{"compound": "CsCuIrCl6", "space_group": "P312, no. 149", "method": "SevenNet-l3i5+D3(BJ) (machine-learned potential)", "conventional cell volume [Å³]": 256.9, "number of atoms in the cell": 9}
{"compound": "In3Al4As7", "space_group": "R3m, no. 160", "method": "HISS+SOC", "conventional cell volume (hexagonal axes) [Å³]": 1041, "number of atoms in the cell": 42}
{"compound": "KSb5O12", "space_group": "R3m, no. 160", "method": "r²SCAN", "conventional cell volume (hexagonal axes) [Å³]": 828.9, "number of formula units Z": 3}
{"compound": "Ru2VN3", "space_group": "P-6, no. 174", "method": "PET-OMat-S (machine-learned potential)", "conventional cell volume (Z = 1) [Å³]": 61.65}
{"compound": "FeHfNS2", "space_group": "R-3m, no. 166", "method": "r2SCAN+rVV10", "conventional cell volume (hexagonal axes, 30 atoms) [Å³]": 463.5, "volume per atom [Å³]": 15.45}
{"compound": "V2W2O11", "space_group": "P-1, no. 2", "method": "r²SCAN", "conventional cell volume (Z = 2) [Å³]": 389.1, "volume per atom [Å³]": 12.97}
{"compound": "WNiPt3", "space_group": "Cm, no. 8", "method": "PBEsol", "conventional cell volume [Å³]": 141.7, "number of atoms in the cell": 10}
{"compound": "Pd4AuNiSn4", "space_group": "Pm, no. 6", "method": "PBEsol", "conventional cell volume (10 atoms) [Å³]": 183.1}
{"compound": "MoRu4Al3", "space_group": "P4/mmm", "method": "LDA", "conventional cell volume (8 atoms) [Å³]": 105.8}
{"compound": "GaSnO3", "space_group": "P-31m, no. 162", "method": "PET-OMat-S (machine-learned potential)", "conventional cell volume [Å³]": 153.0, "number of formula units Z": 2}
{"compound": "Au5Ag", "space_group": "P2/m", "method": "BEEF-vdW", "conventional cell volume [Å³]": 111.7, "number of formula units Z": 1}
{"compound": "V4WAl", "space_group": "Cmmm, no. 65", "method": "r²SCAN", "conventional cell volume [Å³]": 168.8, "number of formula units Z": 2}
{"compound": "β-CoAl", "method": "PET-OMAD-S (machine-learned potential)", "conventional cell volume (2 atoms) [Å³]": 22.48}
{"compound": "orthorhombic FeSi2", "method": "PET-MAD-S 1.6 (machine-learned potential)", "conventional cell volume [Å³]": 582.3, "number of atoms in the cell": 48}
{"compound": "KPdO6Br", "space_group": "P312", "method": "SevenNet-0+D3(BJ) (machine-learned potential)", "conventional cell volume (Z = 1) [Å³]": 136.5}
{"compound": "SrO", "space_group": "P63/mmc", "method": "rigid-ion Morse (force field)", "conventional cell volume [Å³]": 83.94, "number of atoms in the cell": 4}
{"compound": "Ag2InAlTe2Se2", "space_group": "C2, no. 5", "method": "r2SCAN+rVV10", "conventional cell volume [Å³]": 460.2, "number of atoms in the cell": 16}
{"compound": "VPt2N", "space_group": "R3m, no. 160", "method": "r²SCAN", "conventional cell volume (hexagonal axes, Z = 12) [Å³]": 580.3}
{"compound": "HfTiPd2Ge4", "space_group": "P4mm", "method": "HSE06", "conventional cell volume [Å³]": 130.5, "number of formula units Z": 1}
{"compound": "K2LiScI2Br4", "space_group": "I4/m, no. 87", "method": "r²SCAN", "conventional cell volume (Z = 2) [Å³]": 643.3, "volume per atom [Å³]": 32.16}
{"compound": "Ta3Cu", "space_group": "P4/mmm", "method": "PBEsol", "conventional cell volume [Å³]": 64.70, "number of atoms in the cell": 4}
{"compound": "NiSnAs2", "space_group": "R3m, no. 160", "method": "PBE", "conventional cell volume (hexagonal axes) [Å³]": 281.4, "number of formula units Z": 3}
{"compound": "NaInS2", "space_group": "P-3m1, no. 164", "method": "SOGGA11", "conventional cell volume [Å³]": 88.55, "number of atoms in the cell": 4, "volume per atom [Å³]": 22.14}
{"compound": "Cu3NbO4", "space_group": "P-43m, no. 215", "method": "PBEsol", "conventional cell volume (8 atoms) [Å³]": 132.8, "volume per atom [Å³]": 16.60}